Computed values

DFT (LDA) predicts that Mg3 Pb3 S2 Se4 [P-3m1, No. 164] has a unit cell volume of 278.5 Å³ and a number of atoms in the cell of 12.